DFT results

Task: estimate the DFT-r2SCAN result for Ge$_{4}$Si$_{3}$ (R-3m, No. 166).
Answer: V/N 21.5 Å³ per atom

Task: estimate the DFT-r2SCAN result for SrMg3Si3 (Cmcm).
Answer: interband imaginary permittivity ε″ at 0.5 eV 14, interband imaginary permittivity ε″ at 0.75 eV 13, interband imaginary permittivity ε″ at 1 eV 5.3, interband imaginary permittivity ε″ at 1.25 eV 6.0, interband imaginary permittivity ε″ at 1.5 eV 7.0 and interband imaginary permittivity ε″ at 2 eV 12

Q: What does DFT-r2SCAN give for Na$_{i}$ diffusion in BeO (P6$_{3}$mc, No. 186) (wurtzite, singly positive)?
A: The migration barrier in the (0 0 1) plane is 0.63 eV and the upper bound on the 3D migration barrier is 1.58 eV.

Q: What does DFT-r2SCAN give for Nb$_{4}$Re(10-10) (R-3m, No. 166)?
A: The work function φ is 3.76 eV.